Simulation summary

| Compound | Symmetry | Functional | Result |
|---|---|---|---|
| Rh2CrSn | I4/mmm | OFR2 | volume of the unit cell 118.6 Å³; number of atoms in the cell 8; volume per atom 14.83 Å³ |
| hexagonal TiNbN2 | P-6m2 | DFT-PBE | volume of the unit cell (Z = 1) 41.47 Å³ |
| hexagonal LiSnP | P63mc | DFT-r2SCAN | volume of the unit cell (Z = 2) 124.1 Å³ |
| orthorhombic TiSnSi2O8 | Pmmm | SevenNet-0 (machine-learned potential) | volume of the unit cell 236.1 Å³; number of atoms in the cell 24 |
| rhombohedral La2TiVO6 | R-3 | DFT-r2SCAN | volume of the unit cell (hexagonal axes, Z = 3) 366.3 Å³ |
| InAl3As2P2 | Pmm2 | GFN1-xTB (tight binding) | volume of the unit cell 180.4 Å³; number of atoms in the cell 8 |
| cuprite (cuprous oxide) | - | DFT-r2SCAN | volume of the unit cell 76.54 Å³; number of formula units Z 2 |
| hexagonal Zn2SbTe | P-6m2 | DFT-HSE06 | volume of the unit cell 93.15 Å³; number of formula units Z 1 |
| monoclinic TaAu4 | C2/m | DFT-PBEsol | volume of the unit cell (Z = 2) 169.1 Å³ |
| trigonal K2CuIrH6 | P-3m1 | r2SCAN-L | volume of the unit cell 137.0 Å³; number of atoms in the cell 10 |
| tetragonal LiZrCoSi | P42/mmc | MACE-MPA-0 (machine-learned potential) | volume of the unit cell 108.2 Å³; number of formula units Z 2 |
| monoclinic ZnHg4Se2Te3 | C2/m | DFT-PBEsol | volume of the unit cell 493.4 Å³; number of formula units Z 2 |
| orthorhombic CsAgZnS2 | Cmme | r2SCAN+rVV10 | volume of the unit cell 513.2 Å³; number of atoms in the cell 20 |
| Zn3CdGa2P2N8 | P1 | r2SCAN+SOC | volume of the unit cell 176.6 Å³; number of atoms in the cell 16; volume per atom 11.04 Å³ |
| trigonal CoPt | P-3m1 | DFT-r2SCAN | volume of the unit cell (4 atoms) 53.76 Å³ |
| monoclinic LaY5Ta2O14 | C2/m | SevenNet-l3i5 (machine-learned potential) | volume of the unit cell 604.9 Å³; number of formula units Z 2; volume per atom 13.75 Å³ |
| rhombohedral Cs3Sc8Zr4O8N8 | R-3m | r2SCAN+rVV10 | volume of the unit cell (hexagonal axes) 1311 Å³; number of atoms in the cell 93 |
| orthorhombic KGaSnSe4 | I222 | RPBE | volume of the unit cell 537.7 Å³; number of atoms in the cell 14 |
| Pd5AgSi | P4/mmm | MS-PBEl | volume of the unit cell (7 atoms) 106.8 Å³ |
| InBNP | P3m1 | PBE+D4 | volume of the unit cell 55.32 Å³; number of formula units Z 1 |
| cubic Ra2Si | Fm-3m | DFT-r2SCAN | volume of the unit cell 554.4 Å³; number of formula units Z 4 |
| hexagonal Ti2GaGe | P63/mmc | DFT-r2SCAN | volume of the unit cell (8 atoms) 141.4 Å³ |
| GaMo4S8 | R3m | DFT-r2SCAN | volume of the unit cell (hexagonal axes, 39 atoms) 703.6 Å³ |
| Zn4STe3 | I-42m | PET-MAD-S 1.6 (machine-learned potential) | volume of the unit cell 416.5 Å³; number of atoms in the cell 16 |
| triclinic MgTi2O4 | P1 | r2SCAN+U | volume of the unit cell (Z = 6) 470.4 Å³; volume per atom 11.20 Å³ |
| hexagonal KCa4AsO3 | P-6m2 | MACE-MPA-0 (machine-learned potential) | volume of the unit cell (Z = 1) 218.0 Å³ |
| triclinic AuCrF7 | P-1 | r2SCAN+U+rVV10 | volume of the unit cell (Z = 1) 113.0 Å³ |
| trigonal RhAuSn2 | P-3m1 | DFT-r2SCAN | volume of the unit cell (4 atoms) 82.60 Å³; volume per atom 20.65 Å³ |
| monoclinic In3Ga5Se4S4 | Pm | PET-OMat-S+D3(BJ) (machine-learned potential) | volume of the unit cell 397.3 Å³; number of atoms in the cell 16; volume per atom 24.83 Å³ |
| cubic WMn2Zn | Fm-3m | DFT-PBEsol | volume of the unit cell 198.4 Å³; number of atoms in the cell 16 |
| monoclinic SnSi5Ge6 | Cm | SevenNet-l3i5 (machine-learned potential) | volume of the unit cell (Z = 2) 551.0 Å³ |
| tetragonal LaCu2Si2 | I4/mmm | DFT (LDA) | volume of the unit cell 163.2 Å³; number of formula units Z 2; volume per atom 16.32 Å³ |